First-principles data

[r2SCAN meta-GGA] Sc2GeSnO6 [R3]: wavenumber of the lowest-lying optical phonon at the Brillouin zone centre (negative if imaginary) = 92.25 cm-1, mean electronic dielectric constant ε∞ = 5.049, n_avg (long-wavelength limit, mean over directions) = 2.247, signed birefringence (nε − nω) = -0.056
[r2SCAN meta-GGA] rhombohedral Ga8Zn6Mg [R-3, #148]: zinc 3d occupation number per atom = 9.9, occupied Zn 3d band center relative to the Fermi level = -7.86 eV, gallium 4s occupation number per atom = 1.5, occupied Ga 4s band center relative to the Fermi level = -5.89 eV, gallium 4p occupation number per atom = 2.4, occupied Ga 4p band center relative to the Fermi level = -3.69 eV
[r2SCAN shifted to the HSE06 gap] orthorhombic MoMnN2 [Pbcm, #57]: calculated E_onset − Eg = 0.56 eV, direct optical absorption onset E_onset at 10 μm⁻¹ = 2.16 eV, linear absorption coefficient (direct transitions, 589 nm) = 8.6 per μm, ideal solar cell efficiency for a 0.5 μm thick absorber with direct absorption only = 17.9 %
[r2SCAN meta-GGA] rhombohedral In2LiS3Br [R-3m, #166]: energy above the convex hull = 32 meV/atom, atomisation energy per atom = 3.38 eV per atom, density ρ = 4.24 g/cc
[r2SCAN meta-GGA] triclinic Al7Ag [P-1, #2]: ε2^inter(3 eV) = 9.8, ε2^inter(5 eV) = 2.0
[Boltzmann equation in r2SCAN+rVV10] Cu2CdGeTe2Se2 [Fmm2] (remark: without scattering by electrons): highest-to-lowest directional ratio of lattice thermal conductivity κl at 300 K obtained by solving the BTE with r2SCAN force constants = 1.30, κ_lat along the lowest-conductivity axis (T = 300 K, BTE, r²SCAN) = 3.07 W/(m K), direction-averaged lattice contribution to the thermal conductivity at 300 K from Boltzmann transport theory at the r2SCAN level = 3.61 W/(m K)
[r2SCAN+U] monoclinic MnNa4TeO6 [C2, #5]: energy above the convex hull = 9 meV/atom, density ρ = 4.33 g/cc, E_form (SOC) = -1.832 eV per atom
[revTPSS] orthorhombic Au2Tl2Se3S [Amm2, #38], uniaxial [010] strain of +1.2%: calculated electronic band gap = 0.0 eV